{"formula": "CuGe2O5", "sg": "Pmc21", "xc": "DFT-HSE06", "calculated energy gap [eV]": 4.19}
{"formula": "Ba2HfNbO6", "sg": "Fm-3m", "case": "(111) biaxial strain, ε∥ = +3%, ε⊥ = 0", "xc": "DFT-HSE06", "calculated energy gap [eV]": 0.00}
{"formula": "walstromite (BaCa2Si3O9)", "xc": "DFT-HSE06", "calculated energy gap [eV]": 6.51}
{"formula": "YGaTeO6", "sg": "P-31c", "xc": "DFT-HSE06", "calculated energy gap [eV]": 5.37}
{"formula": "ZnV3O7", "sg": "Pnma", "xc": "r2SCAN+U", "calculated energy gap [eV]": 1.79}
{"formula": "SrAl2As2O7", "sg": "R-3", "xc": "DFT-HSE06", "calculated energy gap [eV]": 5.68}
{"formula": "Ba2ZnS2F2", "sg": "P-4m2", "xc": "DFT-r2SCAN", "calculated energy gap [eV]": 2.67}
{"formula": "Ta6NbIr", "sg": "Cmmm", "xc": "DFT-r2SCAN", "calculated energy gap [eV]": 0.00}
{"formula": "MgHfRuAu", "sg": "F-43m", "xc": "DFT-HSE06", "calculated energy gap [eV]": 0.00}
{"formula": "Cs3K3PbI8", "sg": "R-3m", "xc": "r2SCAN+rVV10", "calculated energy gap [eV]": 3.79}
{"formula": "ZrCoSi3", "sg": "Cmmm", "xc": "DFT-r2SCAN", "calculated energy gap [eV]": 0.00}
{"formula": "PS5Cl", "sg": "P1", "xc": "r2SCAN+rVV10", "calculated energy gap [eV]": 2.52}
{"formula": "Ag3Sn3Ge2P6", "sg": "I-43m", "xc": "HSEsol", "calculated energy gap [eV]": 1.32}
{"formula": "CeGdS3", "sg": "Pnma", "xc": "DFT-HSE06", "calculated energy gap [eV]": 1.55}
{"formula": "Ca2Ni3ZnP4", "sg": "P-4m2", "xc": "DFT-HSE06", "calculated energy gap [eV]": 0.00}
{"formula": "Ca2DyO3", "sg": "P-3m1", "xc": "DFT-HSE06", "calculated energy gap [eV]": 0.00}
{"formula": "SnIr2O6", "sg": "C2/m", "xc": "r2SCAN+rVV10", "calculated energy gap [eV]": 0.41}
{"formula": "Ti2CuB2", "sg": "Cmmm", "xc": "DFT-r2SCAN", "calculated energy gap [eV]": 0.00}
{"formula": "chalcopyrite ZnSiN2", "case": "(110) biaxial strain, ε∥ = +2%, ε⊥ = 0", "xc": "r2SCAN+D3(BJ)", "calculated energy gap [eV]": 3.47}
{"formula": "C14 Laves phase ZrRu2", "xc": "DFT-r2SCAN", "calculated energy gap [eV]": 0.00, "experiment": "band gap = 0 eV (C14, a metal, no gap)"}
{"formula": "Sr2MgSb2", "sg": "Cmc21", "case": "-2.4% axial strain along [001] at fixed cross-section", "xc": "DFT-HSE06", "calculated energy gap [eV]": 1.29}
{"formula": "C2N2Se3", "sg": "Pnma", "case": "at 1 GPa", "xc": "r2SCAN+D3(BJ)", "calculated energy gap [eV]": 2.08}
{"formula": "Nb6Fe7", "sg": "R-3m", "case": "at 8 gigapascals", "xc": "DFT-r2SCAN", "calculated energy gap [eV]": 0.00}
{"formula": "ZrTa2WC4", "sg": "C2/m", "xc": "HISS", "calculated energy gap [eV]": 0.00}